cubic Ag(100) grown on tetragonal AgGaS2(101) by r²SCAN+rVV10 (remark: this method failed a lab check: work of separation) -> work of interfacial separation 1.23 J/m²
HfZr2 [#62] by r²SCAN -> unscreened free-electron (Drude) plasma energy 3.81 eV, minimum unscreened plasma energy over polarizations 3.53 eV, lowest plasmon excitation energy 9.61 eV, Q_LSP (−ε′/ε″) at 633 nm 0.02, absorptance averaged over the solar spectrum in the opaque limit 39 %, daylight transmittance of a 10 nm film 16 %
CsCeCrO4 [#74] by r²SCAN+SOC -> orbital moment of Ce for c-axis magnetisation -0.039 μ_B, orbital moment of Cr for c-axis magnetisation -0.028 μ_B, orbital magnetic moment of cerium with spins along the b axis -0.067 μ_B, orbital magnetic moment of chromium with spins along the b axis -0.034 μ_B
hexagonal La2O3 [P-3m1], Al on La's site next to N on O's site by HSE06 (remark: shallow levels aren't counted) -> most negative thermodynamically stable charge state -1 e
Ca2SiO4 [#15] by r²SCAN -> zz component of the Si electric-field-gradient tensor in its principal axis system -2.28 ×10²¹ V/m², asymmetry parameter of the electric field gradient at Si 0.60
KTlZrF6 [#163] by r²SCAN -> electron occupation of the 4d subshell per zirconium atom 1.5, Zr 4d-band center vs. VBM (occupied states) -3.48 eV, electron occupation of the 2p subshell per fluorine atom 5.6, F 2p-band center vs. VBM (occupied states) -2.48 eV
La4Ag3Sn [#139] by r²SCAN -> shear modulus of elasticity 14.9 GPa, Young's modulus E 41.1 GPa, ν 0.37, volumetric mass density 7.21 g/cc, B 54.3 GPa, universal anisotropy index A^U 1.3
Sr3EuIrO6 [R-3c] by r²SCAN shifted to the HSE06 gap -> refractive index at 589 nm (E ⊥ c) 1.85, index of refraction for c-polarized light (589 nm) 3.58